Compound & Space group & Functional & Remark & Result \\
\hline
intermetallic HfIrAl & Pnma & r2SCAN & - & unit cell volume (12 atoms) 204.2 Å³; volume per atom 17.02 Å³ \\
Co4GeSi & P4/mmm & r2SCAN & doubtful & unit cell volume (6 atoms) 75.23 Å³ \\